Simulation summary

Task: estimate the HSE06 hybrid DFT result for cubic Ti6MoSn (Pm-3).
Answer: min. optical phonon freq. at Γ (imag. as negative) 85.45 cm-1